mBEEF predicts that ScAlRh2 (Fm-3m) has a unit cell volume of 235.0 Å³ and a number of atoms in the cell of 16.

GGA-PBEsol gives CdAsS2Br (C2/m) a unit cell volume (20 atoms) of 453.6 Å³.

rigid-ion Morse (force field) gives ordered Si0.5Ge0.5O2 (F-43m) a unit cell volume (24 atoms) of 452.7 Å³.

MACE-MPA-0 (machine-learned potential) predicts that NbWAu8 (P4/m) has a unit cell volume of 175.1 Å³ and a number of formula units Z of 1.

LAK predicts that MgSe4Sn2Sr (Cmmm) has a unit cell volume (Z = 2) of 443.3 Å³.

r²SCAN gives Ba3Bi2O9Te (P-3c1) a unit cell volume of 495.0 Å³ and a number of formula units Z of 2.

r2SCAN+rVV10 predicts that Ca2ScAsS2 (I4/mmm) has a unit cell volume of 1315 Å³ and a number of atoms in the cell of 60.

PET-OMAD-S (machine-learned potential) predicts that Sc2MoB6 (P6/mmm) has a unit cell volume (Z = 1) of 82.44 Å³ and a volume per atom of 9.159 Å³.

MACE-MPA-0 (machine-learned potential) gives Ge2Ru2Th (I4/mmm) a unit cell volume of 184.4 Å³, a number of formula units Z of 2 and a volume per atom of 18.44 Å³.

r²SCAN predicts that B4Cr3 (Immm) has a unit cell volume of 114.7 Å³ and a number of formula units Z of 2.

GGA-PBEsol gives Au4HfHg (C2/m) a unit cell volume of 219.0 Å³ and a number of atoms in the cell of 12.

r2SCANh predicts that cubic Y2O3 (Ia-3) has a unit cell volume of 1189 Å³ and a number of atoms in the cell of 80.